DFT results

Hf5Fe4Ru in P4/mmm
functional: r²SCAN
N(E$_{F}$): 0.26 per eV per atom

C$_{10}$H$_{8}$Cl$_{2}$Cu$_{2}$N$_{2}$ in P$\bar{1}$
functional: r2SCAN+rVV10
distance to the convex hull: 243 meV/atom
cohesive energy of the solid: 4.95 eV per atom
mass per unit volume: 2.21 g/cm³

Os$_{2}$O$_{5}$ in C2/m
functional: PET-OMat-S (machine-learned potential)
softest optical mode frequency at q = 0 (negative if unstable): 122.6 1/cm

InAc$_{3}$S$_{6}$ in Cmc2$_{1}$, (110) face
functional: r2SCAN+rVV10
surface energy σ: 0.70 J/m^2

alpha-quartz GeO$_{2}$ in P3$_{1}$21, yttrium replacing germanium complexed with hafnium replacing germanium (Y$_{Ge}$–Hf$_{Ge}$)
functional: r²SCAN
remark: Hf_Ge–Y_Ge(0) is lower with its parts further apart; Y_Ge can rearrange into a lower defect
pairing energy (> 0 is attractive) for (Hf$_{Ge}$–Y$_{Ge}$)$^{0}$ from Hf$_{Ge}^{0}$ + Y$_{Ge}^{0}$: 0.19 eV

CaInO2I in C2/m
functional: PBEsol
electron band mass: 0.30 m_0

SrRh2Ge2 in I4/mmm, dilute Cu solute
functional: r²SCAN
remark: it replaces Ge
enthalpy of dissolution per solute atom at saturation: 0.15 eV
solute misfit volume: -1.0 Å³ per solute atom

RuCo$_{2}$WP$_{4}$ in P$\bar{6}$m2
functional: r²SCAN
calculated energy gap: 0.00 eV

ZnSe, zinc vacancy defect complexed with a zinc vacancy defect (Vac$_{Zn}$–Vac$_{Zn}$)
functional: HSE06
remark: v_Zn–v_Zn can rearrange into a lower defect; shallow levels aren't counted
lower limit of the stable charge-state range: -4 e

KP$_{4}$N$_{7}$ in Pnma, 600 K
functional: r²SCAN
κ$_{L}$ along a in a single 100 nm grain: 4.1 W/m·K
lattice thermal conductivity along the b axis within a single 100 nm grain: 3.9 W/m·K
κ$_{L}$ along c in a single 100 nm grain: 4.6 W/m·K

CdLiSb in F$\bar{4}$3m
functional: r²SCAN
shear modulus G: 26 GPa
Young's modulus (Y): 64 GPa

fluorcaphite (SrCa$_{4}$P$_{3}$O$_{12}$F), ion: F, by: vacancy, directions: 1
functional: r2SCAN (on a learned potential's structures, which DFT didn't relax again where its forces were small, with any size correction from that potential's own relaxations)
E$_{m}$(V_F) along the lowest-barrier path: 0.95 eV